## V$_3$Ga$_2$N [#213]
r2SCAN meta-GGA results
volume per atom: 11.8 Å³ per atom

## LiC$_8$ [#191]
r2SCAN meta-GGA results
ρ$_{calc}$: 2.18 g/cm³
E$_{hull}$ (compound itself excluded from the hull): 4 meV per atom
cohesive energy: 6.96 eV per atom
electronic density of states at the Fermi level N(E$_F$): 0.15 per eV per atom

## orthorhombic SiSe2 [Ibam], Br on Se's site
r2SCAN+rVV10 with HSE06 band edges results
(+1/0) donor level above the valence band: 1.47 eV
(+1/0) donor level below the conduction band: 1.15 eV
(0/-1) acceptor level above the valence band: 2.02 eV
(0/-1) acceptor level below the conduction band: 0.60 eV

## CaNiCuZn [R3m]
r2SCAN meta-GGA results
L*: 82
CIELAB a*: 1
CIE b*: 6
chroma in the CIE L*a*b* colour space: 6

## ScClF2 [P4/mmm]
HSE06+D3 results
computed smallest valence-to-conduction band separation at the same k-point: 5.90 eV
ρ$_{calc}$: 2.27 g/cm³
E$_{hull}$ (compound itself excluded from the hull): 17 meV per atom

## Rb$_2$Si$_4$O$_9$ [#2]
an optimally tuned hybrid (PBE-based, with a spin-orbit correction) results
computed energy difference ΔE$_g$ between the smallest direct and fundamental band gaps using the optimally tuned (OT) hybrid: 0.02 eV

## CuZnTe$_2$ [#160]
r2SCAN+rVV10 results
number of 5p electrons per tellurium atom in filled states: 4.8
normalized first moment of the occupied Te 5p projected density of states about E$_F$: -2.55 eV

## YBiSe$_3$ [#11], hydrogen interstitial defect (H$_{\mathrm{i}}$)
HSE06 hybrid DFT results
(+1/-1) transition level above the valence band: 1.39 eV
(+1/-1) transition level below the conduction band: 0.53 eV

## HgO2 [Pbca]
MPB, on r2SCAN with the gap of HSE06 results
shortest anomalous-dispersion wavelength λ$_{min}$ of a waveguide: 896 nm

## In3AlO6 [R-3]
PBEsol, with HSE06's band energies results
acoustic phonon contribution to electron resistivity (to the nearest 5%): 0.00 %
electron transport lifetime τ$_{tr}$: 59 fs
electron mobility μ$_e$ along the most favorable axis, from full electron–phonon matrix elements: 400 cm2/V·s
magnitude of the thermoelectric power α for electron doping of 10¹⁸ cm⁻³ within that model: 270 μV K⁻¹
n-type density-of-states effective mass from HSE06 bands: 0.26 m_0
acoustic-phonon contribution to the hole resistivity, to the nearest 5%: 5 %

## KNa$_2$HgF$_8$ [#10]
r2SCAN meta-GGA results
E$_f$: -1.95 eV per atom

## junction between AlAs and GaAs (substrate: AlAs(110))
HSE06 + spin-orbit coupling results
barrier height for electrons going from the first layer to the second layer: -0.126 eV
barrier height for holes going from the first layer to the second layer: -0.600 eV
computed band gap E$_g$ of the first layer: 1.992 eV
computed band gap E$_g$ of the second layer: 1.266 eV
experiment: the interface of GaAs with AlAs: conduction band offset 0.29 eV (AlAs's edge is the higher, 300 K), valence band offset 0.55 eV (in size, film, (100) face, epitaxial heterostructure, from AlxGa1-xAs/GaAs studies)

## orthorhombic AlInN$_2$(010) [wurtzite (10-10)]/orthorhombic Ta$_3$N$_5$(110) interface
r2SCAN+rVV10 results
W$_{sep}$: 2.45 J/m²
shortest interfacial contact distance: 2.10 Å
interface dipole barrier: -0.897 eV

## WTi$_2$O$_6$ [#5]
PBEsol+DMFT results
largest local d moment surviving at long times in the paramagnet: 0.145 μ_B
largest instantaneous d-electron local moment: 1.251 μ_B
quasiparticle mass renormalization: 1.093

## V$_5$Te$_4$ [#87]
OFR2 results
net magnetic moment μ: 0.10 Bohr magnetons per atom

## Y$_5$CuSe$_4$ [#12]
r2SCAN meta-GGA results
R(450 nm): 19 %
R(550 nm): 36 %
R(633 nm): 46 %
R(650 nm): 47 %

## zinc-blende Si$_{0.5}$Ge$_{0.5}$ [#216]
GFN1-xTB (tight binding) results
volume per atom: 23.1 Å³ per atom

## Mg$_6$SnO$_8$ [#225], conduction-band electrons
HSE06 + spin-orbit coupling results
Seebeck coefficient S at room temperature and doping concentration 1e+18 cm⁻³: -361 μV K⁻¹
Seebeck coefficient S at room temperature and doping concentration 1e+19 cm⁻³: -174 μV K⁻¹
Seebeck coefficient S at room temperature and doping concentration 1e+20 cm⁻³: -50 μV K⁻¹

## Sr$_2$PtIrO$_6$ (100) [#12], Sr-terminated, with O beneath
r2SCAN meta-GGA results
outward relaxation of surface Sr atoms relative to the slab center: -0.45 Å

## PdAuAl [#2]
r2SCAN meta-GGA results
Pd 4d partial density of states at the Fermi level per eV per Pd atom: 0.20
Au 5d partial density of states at the Fermi level per eV per Au atom: 0.070
Al 3p partial density of states at the Fermi level per eV per Al atom: 0.29

## ZnMnCr$_2$F$_8$ [#12]
r2SCAN+U results
local magnetic moment on Mn: -4.21 μ_B
local magnetic moment on Cr: 3.11 μ_B

## AcMnCuH$_6$ [#187]
r2SCAN meta-GGA results
E$_f$: -0.33 eV per atom

## Ag$_2$HfCl$_6$ [#148]
r2SCAN meta-GGA results
remark: without LO-TO splitting
maximum zone-center phonon frequency (no LO-TO splitting): 330 cm⁻¹

## ordered Mg$_{0.25}$Cd$_{0.5}$Zn$_{0.25}$Se [#82], praseodymium substituting for cadmium (Pr$_{\mathrm{Cd}}$), site 2c at 0 0.5 0.25, in the growth that favours it most
r2SCAN+rVV10 with HSE06 band edges results
remark: further charges may be stable
defect formation energy at the valence band maximum (q = +1): -0.26 eV
defect formation energy at the valence band maximum (q = 0): 1.94 eV